Computed values

1. La6BiAsO12 [R-3]: PBEsol conventional cell volume (hexagonal axes) 1019 Å³, number of atoms in the cell 60
2. Si5C [P3m1]: MEAM (force field) unit cell volume (6 atoms) 101.2 Å³